{"formula": "tetragonal CdMgSSe", "sg": "P-4m2", "xc": "DFT (PBEsol)", "conventional cell volume [Å³]": 202.2, "number of formula units Z": 2}
{"formula": "InAlS3", "sg": "C2/m", "xc": "optPBE-vdW", "conventional cell volume [Å³]": 484.5, "number of formula units Z": 4, "volume per atom [Å³]": 24.23}
{"formula": "orthorhombic Cu3Si", "sg": "Pmmn", "xc": "DFT (r2SCAN)", "conventional cell volume (8 atoms) [Å³]": 93.12}
{"formula": "NiBiTe", "sg": "Pmn21", "xc": "DFT (PBEsol)", "conventional cell volume (6 atoms) [Å³]": 135.7, "volume per atom [Å³]": 22.61}
{"formula": "BaNi5Ge3", "sg": "Cmcm", "xc": "DFT (r2SCAN)", "conventional cell volume [Å³]": 558.7, "number of formula units Z": 4}
{"formula": "triclinic RbAlBr6", "sg": "P1", "xc": "DFT (PBEsol)", "conventional cell volume [Å³]": 305.0, "number of formula units Z": 1}
{"formula": "tetragonal ZrRh5As", "sg": "P4/mmm", "xc": "DFT (r2SCAN)", "conventional cell volume (7 atoms) [Å³]": 107.3}
{"formula": "orthorhombic NaClO4", "xc": "DFT (r2SCAN)", "conventional cell volume [Å³]": 316.8, "number of atoms in the cell": 24}
{"formula": "rhombohedral CdInAsTe", "sg": "R3m", "xc": "SG4", "conventional cell volume (hexagonal axes, Z = 3) [Å³]": 372.1}
{"formula": "Sr2ZnSi3", "sg": "Cm", "xc": "DFT (r2SCAN)", "conventional cell volume [Å³]": 270.7, "number of formula units Z": 2, "volume per atom [Å³]": 22.56}
{"formula": "cubic ScPb2PSe6", "sg": "Fm-3m", "xc": "PET-MAD-S 1.6 (machine-learned potential)", "conventional cell volume (Z = 4) [Å³]": 1011}
{"formula": "monoclinic CaCuScS3", "sg": "P21/m", "xc": "HSEsol", "conventional cell volume (12 atoms) [Å³]": 240.6}
{"formula": "rhombohedral YCo2Cu", "sg": "R3m", "xc": "DFT (r2SCAN)", "conventional cell volume (hexagonal axes) [Å³]": 197.4, "number of formula units Z": 3}
{"formula": "tetragonal TaP", "sg": "I41md", "xc": "DFT (LDA)", "conventional cell volume (Z = 4) [Å³]": 122.2}
{"formula": "hexagonal B2NSb", "sg": "P-6m2", "xc": "rev-vdW-DF2", "conventional cell volume (4 atoms) [Å³]": 62.21}
{"formula": "InAl3As3Bi", "sg": "Amm2", "xc": "SevenNet-l3i5 (machine-learned potential)", "conventional cell volume [Å³]": 444.0, "number of atoms in the cell": 16}
{"formula": "tetragonal ordered Zr2Si0.5Ge0.5", "sg": "I422", "xc": "DFT (r2SCAN)", "conventional cell volume [Å³]": 236.7, "number of atoms in the cell": 12}
{"formula": "tetragonal La2MgSb4", "sg": "P-4m2", "xc": "r2SCAN+rVV10", "conventional cell volume (7 atoms) [Å³]": 213.8}
{"formula": "CoRu", "sg": "P3m1", "xc": "DFT (PBE)", "remark": "doubtful", "conventional cell volume (6 atoms) [Å³]": 75.26, "volume per atom [Å³]": 12.54}
{"formula": "orthorhombic Al3PAs2", "sg": "Imm2", "xc": "DFT (LDA)", "conventional cell volume [Å³]": 257.4, "number of formula units Z": 2, "volume per atom [Å³]": 21.45}
{"formula": "tetragonal InGaAl2Sb4", "sg": "P-4m2", "xc": "RPBE", "conventional cell volume [Å³]": 260.6, "number of formula units Z": 1, "volume per atom [Å³]": 32.57}
{"formula": "monoclinic NiNbN2", "sg": "C2/m", "xc": "r2SCAN+rVV10", "conventional cell volume (Z = 4) [Å³]": 193.8}
{"formula": "Cd4HgSe2Te3", "sg": "Imm2", "xc": "r2SCAN+rVV10", "conventional cell volume [Å³]": 640.5, "number of atoms in the cell": 20, "volume per atom [Å³]": 32.02}
{"formula": "alpha-Bi2O3", "sg": "P21/c", "xc": "DFT (PBEsol)", "conventional cell volume [Å³]": 324.4, "number of formula units Z": 4}
{"formula": "orthorhombic YFe4Si", "sg": "Cmmm", "xc": "DFT (r2SCAN)", "conventional cell volume (12 atoms) [Å³]": 175.0}
{"formula": "triclinic ZrSbO4", "sg": "P-1", "xc": "DFT (r2SCAN)", "conventional cell volume [Å³]": 308.4, "number of formula units Z": 4}
{"formula": "tetragonal Hf2SnSb3", "sg": "P-4m2", "xc": "DFT (PBEsol)", "conventional cell volume (6 atoms) [Å³]": 138.9, "volume per atom [Å³]": 23.14}
{"formula": "cubic Ag4Cu4Bi3Sb", "sg": "P-43m", "xc": "r2SCAN-L", "conventional cell volume (12 atoms) [Å³]": 252.2}
{"formula": "orthorhombic OsSi2", "sg": "Cmce", "xc": "MACE-MPA-0 (machine-learned potential)", "conventional cell volume [Å³]": 691.1, "number of atoms in the cell": 48}
{"formula": "monoclinic BiSbPo2Te", "sg": "P21/m", "xc": "r2SCAN+rVV10", "conventional cell volume [Å³]": 351.7, "number of atoms in the cell": 10}
{"formula": "orthorhombic SrPbHf2O6", "sg": "Pmm2", "xc": "DFT (PBEsol)", "conventional cell volume (10 atoms) [Å³]": 141.0}
{"formula": "orthorhombic Sr2SnSe5", "sg": "P21212", "xc": "r2SCAN+D3", "conventional cell volume [Å³]": 1725, "number of atoms in the cell": 64}